Computed values

ErNiIn [P-62m]; r²SCAN; formation enthalpy -0.57 eV atom⁻¹
Cs2AgSnCl6 [I4/mmm]; r2SCAN+rVV10; Im ε_inter at ħω = 0.5 eV 0.00; Im ε_inter at ħω = 0.75 eV 0.00; Im ε_inter at ħω = 1 eV 0.00; Im ε_inter at ħω = 1.25 eV 0.00; Im ε_inter at ħω = 1.5 eV 0.00; Im ε_inter at ħω = 2 eV 1.2
In3SeS3 [I-43m]; r²SCAN; computed VBM–CBM gap 0.00 eV
Zr2Rh5Sb [Pbam]; r²SCAN; DOS(EF) 0.046 per eV per atom
ZnSnSb2(101)/CdSnAs2(101), lattice match 2; r2SCAN+rVV10 with HSE06 band edges (remark: not checked against measurements); Ev(ZnSnSb2) - Ev(CdSnAs2) 0.52 eV; Ec(ZnSnSb2) - Ec(CdSnAs2) 0.69 eV
La8Fe2Co [P-1]; r²SCAN; largest sphere-integrated spin magnetic moment 0.28 μB
Sr2Cu3AuGa4 [P-4m2]; r²SCAN; volume per atom 19.4 A^3/atom
double perovskite Ba2TmNbO6, N(O) center; r2SCAN with HSE06 band edges (remark: further charges may be stable); E_ZPL (electron capture, initial charge 0) 2.76 eV; relaxation energy for electron capture in charge state 0 1.30 eV; mean energy of the phonons coupled to electron capture by a center of charge 0 51 meV; lower limit of the Huang-Rhys parameter for electron capture at q = 0 25.6; classical barrier for nonradiative electron capture in the 0 charge state 0.41 eV; emission peak energy for radiative electron capture in charge state 0 1.47 eV
Y2Ir2Al [Immm]; r²SCAN; λ at the reflectance dip 490 nm; reflectance at the local minimum of the reflection spectrum 39 %
Y3Mg3N [Fd-3m]; r²SCAN; σ_abs/V for a small spherical nanoparticle in water at λ = 400–700 nm 24 μm²/μm³; σ_abs/V for a small spherical nanoparticle in water at λ = 700–1350 nm 5.4 μm²/μm³
WS2(0001)/BaBiO3(20-1) junction; r2SCAN+rVV10; work of separation W_sep 0.274 J m⁻²; shortest film–substrate distance 3.19 Å; interfacial dipole energy 0.745 eV
Ba2Pt3Zn5 [Ibam]; r²SCAN; average QTAIM atomic volume of Ba 24.6 Å^3; average QTAIM atomic volume of Pt 26.6 Å^3; average QTAIM atomic volume of Zn 16.3 Å^3
hexagonal boron nitride, Mg(B)-Mg(B) associate; HSE06 (remark: the host may rearrange around Mg_B–Mg_B(+1); Mg_B–Mg_B can rearrange into a lower defect); association energy (Mg(B)⁰ + Mg(B)⁺¹ ⇌ (Mg(B)–Mg(B))⁺¹, isolated defects minus complex) 2.91 eV
ordered CdSnS0.5SeTe0.5 [Pmm2], at the lattice parameters of Sn2Pb2SSe2Te; r²SCAN; average nearest-neighbour interatomic distance 2.822 Å; average of the 6 shortest interatomic distances from the Cd site 3.130 Å
Pd5Pt6Al [Cmmm]; r²SCAN; net spin magnetic moment including spin–orbit interaction 0.00 μB per formula unit
Sr4RuO6 [R-3c], (10-11) surface, ending in O over 2 Sr, from the bulk band edges; r²SCAN; surface electron affinity 1.34 eV
ScHfZr4 [Immm]; r²SCAN; shear elastic modulus 61.1 GPa; modulus of elasticity 151 GPa; lateral contraction ratio ν 0.23; ρ 7.17 g/cm3; bulk modulus 94.6 GPa; universal anisotropic index 0.27
MnInGaF6 [P312]; r2SCAN+U; volume per atom 16.5 A^3/atom
FeTa2S6 [Cm]; r²SCAN (remark: signs depend on the cell's orientation); second-harmonic generation coefficient d11 -76.6 pm/V; second-harmonic generation coefficient d12 76.2 pm/V; second-harmonic generation coefficient d13 -6.38 pm/V; second-harmonic generation coefficient d33 5.58 pm/V; second-harmonic generation coefficient d32 3.45 pm/V; second-harmonic generation coefficient d31 -0.72 pm/V
ZnGeP2 [R3m]; r²SCAN; DOS within ~0.4 eV of EF 0.108 states/eV per atom
BaAg2Ge2 [I4/mmm], (101) surface plane, terminated by a half-occupied layer of Ba over Ag; r²SCAN; surface energy σ 0.79 J m⁻²
Hf2CrAl [P4/mmm]; r²SCAN; free-carrier plasma frequency 3.47 eV; rms electron group velocity at EF 3.63 ×10⁵ m/s; λ × ρ0 16.4 ×10⁻¹⁶ Ω m²; smallest intraband plasma frequency 2.89 eV; largest principal value of ωp 3.73 eV; best-axis ρλ 14.1 ×10⁻¹⁶ Ω m²
Y3Au2Ga9 [Immm]; r²SCAN; ρλ figure of merit along the worst transport axis 29.0 ×10⁻¹⁶ Ω m²
ZnBi2TiO6 [R3]; TM; computed VBM–CBM gap 2.65 eV